Simulation summary

When hexagonal LaVGe3 (21-30) in P63/mmc is calculated with r²SCAN, the surface energy is 1.30 J/m².

When cubic CuPtSb (110) in F-43m (6.4 Å thick film) is calculated with PET-OMAD-S (machine-learned potential), the surface energy is 1.01 J/m².